Simulation summary

## Li₃AgTe₄ (Pnma)
r²SCAN+rVV10 results
volume of the conventional unit cell (32 atoms): 832.0 Å³

## Cd₂TeSO₈ (P4̄m2)
SOGGA results
volume of the conventional unit cell (Z = 1): 325.1 Å³

## YPaBr₈ (P2/c)
r²SCAN+rVV10 results
volume of the conventional unit cell: 698.8 Å³
number of atoms in the cell: 20

## Li2As7Te12 (Cm)
DFT-r2SCAN results
volume of the conventional unit cell (Z = 2): 1189 Å³

## Ba₂NiAg₃Si₂ (P3m1)
PET-OMat-S (machine-learned potential) results
volume of the conventional unit cell: 195.2 Å³
number of atoms in the cell: 8

## Sm3Co2Ge3 (Cmcm)
DFT-PBEsol results
volume of the conventional unit cell (Z = 4): 617.6 Å³

## Nb₄Pd (Fmmm)
DFT-PBEsol results
volume of the conventional unit cell (20 atoms): 336.9 Å³

## IrNi₆Ag (P4/mmm)
DFT-HSE06 results
remark: doubtful
volume of the conventional unit cell: 98.41 Å³
number of formula units Z: 1